crystal, symmetry, system, method, result
C14H15N3OS2, P-1, -, r²SCAN+rVV10, occupation n_2p per C atom 2.7; occupied C 2p band centre relative to the VBM -5.26 eV; occupation n_1s per H atom 0.7; occupied H 1s band centre relative to the VBM -5.69 eV; occupation n_2p per O atom 4.6; occupied O 2p band centre relative to the VBM -3.39 eV
Sc2Tl2TeS6, C2/m, -, r²SCAN+rVV10, ω_max 350 cm⁻¹; maximum longitudinal phonon frequency at the Gamma point 350 cm⁻¹; mean vibrational frequency 173 cm⁻¹; Debye temperature ΘD based on the mean phonon frequency ⟨ω⟩ 331 K; maximum phonon gap width Δω_max 0 cm⁻¹; vibrational energy at 0 K 32.1 meV atom⁻¹
MnCo2NiTe6, R3, -, r2SCAN, Ni-site μ_spin magnitude (incl. SOC) 0.37 μB; Co-site μ_spin magnitude (incl. SOC) 1.02 μB; Mn-site μ_spin magnitude (incl. SOC) 3.79 μB; net spin magnetisation including spin-orbit coupling 5.37 μB per formula unit
CsW2O2F9, P2/c, -, r2SCAN, E_hull 0.0 meV atom⁻¹; cohesion energy 5.08 eV/atom; mass per unit volume 4.96 g/cm^3; formation energy with SOC -2.910 eV/atom
ordered ZnSnSb1.5As0.5, C2, -, r²SCAN+rVV10, zz component of the Zn electric-field-gradient tensor in its principal axis system -1.18 ×10²¹ V/m²; ηQ(Zn) 0.32; abs(CQ) for Zn 3.47 MHz; highest-frequency Zn NQR line 1.02 MHz; zz component of the Sn electric-field-gradient tensor in its principal axis system -2.17 ×10²¹ V/m²; ηQ(Sn) 0.93
Pb4Cu4TeSSe4, P-1, +1.2% biaxial strain in the (100) plane, MACE-MPA-0 (machine-learned potential), energy difference ΔE with respect to the unstrained lattice 0.761 meV atom⁻¹; mean in-plane stress σ∥ (positive = tensile) 0.405 GPa
Cd3BeTe4, P-43m, "(100) surface, ending in half a plane of Cd over 2 Te, from the bulk band edges", HSE06, surface ionization energy 5.40 eV
RhErSi, Pnma, -, r2SCAN, maximum ρλ over the transport axes 28.6 ×10⁻¹⁶ Ω m²
Al4Ag3Ba2Ge, P-4m2, -, r2SCAN, "absorption cross section per particle volume (C_abs/V) for a small sphere immersed in water, 400 to 700 nm 20 μm²/μm³; absorption cross section per particle volume (C_abs/V) for a small sphere immersed in water, 700 to 1350 nm 6.0 μm²/μm³"
Pb2IrLiO6, R3, "substitutional Bi on the Pb site (site 2 of 2), on 1 of 8 sublattice sites", r2SCAN, electronic density of states near the Fermi level (within about 0.4 eV) 0.369 states/eV per atom
tetragonal BaAu2O4(112)/cubic ZnS(110) interface, -, -, r²SCAN+rVV10, minimum interfacial distance 1.90 angstrom
Pd3Fe2, Cmcm, "spin spiral, turn angle 90°", PBEsol, net spin moment 0.00 μB per atom